r2SCAN gives La₃IrSi₂ (lanthanum iridium silicide) in Pnma a mass density of 7.04 g/cm3, an E_hull (compound itself excluded from the hull) of 21 meV/atom, a cohesive energy Ec of 5.57 eV atom⁻¹ and a N(EF) of 0.32 per eV per atom.

r2SCAN gives Ag₂HgSiSe₂S₂ in Fmm2 a ΔE_hull of 41 meV/atom, a cohesive energy Ec of 3.09 eV atom⁻¹, a mass density of 5.73 g/cm3 and a formation enthalpy with spin-orbit coupling of -0.362 eV atom⁻¹.

r²SCAN + spin-orbit coupling gives Fe3GaGe2 in P6/mmm a m_orb(Fe) for M ∥ c of 0.050 μ_B.

the study of doping limits (r²SCAN+rVV10, against HSE06's band edges) predicts that Tl₃NbS₄ (thallium niobium sulfide) in Fdd2 has an E_pin(p-type) − E_VBM of 0.43 eV, an upper limit of the Fermi level under n-type doping, measured down from the CBM of 0.81 eV and a lower of the n-type and p-type doping limits of 0.43 eV.

r2SCAN predicts that Cu4AuZn3 in Pmma has a cell volume per atom of 13.0 A^3/atom.

r2SCAN gives Cd₂SnGeP₄ in I4̄ (+2.4% (100) biaxial strain) a lowest q = 0 optical phonon frequency ν_opt (minus sign if imaginary) of 63.05 cm⁻¹.

r2SCAN predicts that PbMg₂O₄ (lead magnesium oxide) in Imma has an E_f of -2.09 eV atom⁻¹.

r2SCAN predicts that EuMgGa₃ intermetallic in I4̄m2 has a μ0M of 0.78 T and a spin polarisation at the Fermi level of 22 %.